DFT results

We ran r2SCAN on cubic V6RhGa (#200) and found that its electron phonon coupling lambda is 0.72, its three lowest branches share of lambda is 15 %, its superconducting temperature is 7.5 K, its superconducting temperature anisotropic is 8.1 K, its superconducting temperature by McMillan's formula is 7.8 K and its superconducting temperature by Allen and Dynes formula is 8.1 K.
When Ag2BeSiSe4 (I-4) is calculated with AMSET (on HSE06's bands), the mobility of electrons in the photodiode is 304.6 cm²/(V s) and the mobility of holes in the photodiode is 31.4 cm²/(V s).
We ran r2SCAN on orthorhombic MgIrIn2 (#63) and found that its wavelength (dip in reflectance) is 440 nm and its reflectance (dip in reflectance) is 45 %.
When rhombohedral YScIn2O6 (#146) is calculated with r2SCAN, the strongest Raman line is 382 cm-1, the strongest Raman line percent of area is 20, the strongest Raman line efficiency is 60 ×10⁻⁹ per cm per sr, the total Raman efficiency is 300 ×10⁻⁹ per cm per sr and the mean electronic permittivity is 4.23.
We ran r²SCAN shifted to the HSE06 gap on pyrite-type CdS2 and found that its direct absorption at 589 nm is 0.00 per μm and its efficiency of an ideal solar cell 0.5 μm thick by direct absorption is 10.8 %.
We ran r²SCAN with HSE06 band edges on a vacant Ag site (Va_Ag) in orthorhombic Ag2BiO3 (#34) (Wyckoff 4c, x = 0.03, y = 0.25, z = 0, at equilibrium with the competing phases the host would decompose into) and found that its formation energy with Fermi level at valence band top (charge +1) is 2.09 eV, its formation energy with Fermi level at valence band top (charge 0) is 1.36 eV and its formation energy with Fermi level at valence band top (charge -1) is 1.40 eV.
We ran r²SCAN+rVV10 on a monoclinic HfZrO4(001) [ferroelectric hafnia (100)]/cubic BaTe(100) stack and found that its work of separation is 0.861 J/m², its shortest distance across is 2.81 Å and its interface dipole is 1.07 eV.
When monoclinic EuTiO3Br (#12) is calculated with HSE06, the calculated least direct gap is 2.62 eV.
We ran r²SCAN+rVV10 on a cubic CoSi(110)/monoclinic Cu2GeSe3(010) stack (remark: this method failed a lab check: work of separation) and found that its work of separation is 1.35 J/m².
We ran r²SCAN+U on cubic Mn2Sb2O7 (manganese pyroantimonate) (#227) and found that its distance to the next valence band of its spin is 0.00 eV.
We ran DD-r²SCANH on rhombohedral In2GaAl2N5 (#160) (+2% strain along [1-100], no Poisson relaxation) and found that its calculated band gap is 2.3 eV.
When hexagonal Ti2FeGa3 (#194) is calculated with r2SCAN, the states at the Fermi level is 0.64 per eV per atom.
When monoclinic Ho2O2(SO4) (holmium oxysulfate) (#15) is calculated with r2SCAN, the mean electron effective mass is 1.10 electron masses.
We ran r2SCAN on tetragonal Cu2BeGeS4 (#121) and found that its energy above hull is 26 meV/atom, its cohesive energy is 4.00 eV/atom and its density is 4.08 g/cm³.
We ran HSE06 on TlCuCd2Sb2Se4S2 (I-4) (temperature: 300) and found that its lattice thermal conductivity in its best direction at 300 K by the Boltzmann equation in HSE06 is 0.28 W/(m K), its mean lattice thermal conductivity with one isotope of each element at 300 K by the Boltzmann equation in HSE06 is 0.24 W/(m K), its share of the heat-carrying phonons' scattering that is by four-phonon collisions at 300 K by the Boltzmann equation in HSE06 is 27.8 %, its free path beyond which half of the heat is carried at 300 K by the Boltzmann equation in HSE06 is 1.9 nm, its lattice thermal conductivity along a at 300 K by the Boltzmann equation in HSE06 is 0.22 W/(m K) and its lattice thermal conductivity along b at 300 K by the Boltzmann equation in HSE06 is 0.22 W/(m K).
When the β-Ba2TiO4(10-1)/cubic Ho2O3(110) heterojunction is calculated with r²SCAN+rVV10 with HSE06 band edges (remark: 4f levels left out), the valence offset (film less substrate) is -0.673 eV and the conduction offset (film less substrate) is -0.445 eV.
When a cubic SrF2(110)/ML MoSe2 stack is calculated with r²SCAN+rVV10 (remark: an idealized interface; this method failed its lab check), the inverse interface capacitance with frozen ions is 9.4 m²/F and the added equivalent oxide thickness with frozen ions is 3.2 Å.
When Ti3Ir2Zn2 (Cmmm) is calculated with r2SCAN, the mean Bader basin volume (Ti) is 10.0 Å³, the mean Bader basin volume (Ir) is 21.6 Å³ and the mean Bader basin volume (Zn) is 15.5 Å³.
When tetragonal Zn5In2S8 (#119) is calculated with r2SCAN, the highest polar longitudinal frequency is 354 cm-1.
We ran r2SCAN on hexagonal TiZnGa (#187) and found that its shear modulus is 87.4 GPa, its Young's modulus is 212 GPa, its Poisson ratio is 0.21, its density is 6.73 g/cm³, its hydrostatic bulk modulus is 123 GPa and its universal anisotropy index is 0.05.
When Ni2VO3(PO4) (Cm) is calculated with r²SCAN+U (remark: without LO-TO splitting), the highest zone-center phonon frequency is 1081 cm⁻¹.
We ran r²SCAN with HSE06 band edges on Zn on the Ga site (Zn_Ga) in orthorhombic Ga2S3 (digallium trisulfide) (#44) (remark: further charges may be stable) and found that its emission width at 300 K (electron capture at charge 0) is 0.43 eV.
When orthorhombic TiCu6Be6 (#71) is calculated with r2SCAN, the states at the Fermi level per eV per atom of its element (Ti 3d) is 2.15 and the states at the Fermi level per eV per atom of its element (Cu 3d) is 0.19.
When tetragonal YbAgS2 (#141) is calculated with r2SCAN, the electrons per atom (filled shells, Ag 4d) is 9.8, the band centre from the Fermi level (filled shells, Ag 4d) is -3.54 eV, the electrons per atom (filled shells, Yb 5d) is 1.9, the electrons per atom (filled shells, Yb 4f) is 13.3, the band centre from the Fermi level (filled shells, Yb 4f) is -1.26 eV and the electrons per atom (filled shells, S 3p) is 4.7.